Simulation summary

Mn5Sn7 (space group I4mm) by r²SCAN+DMFT at 600 K with a fixed double counting -> DMFT-calculated κ_el at 600 K 8.14 W/m-K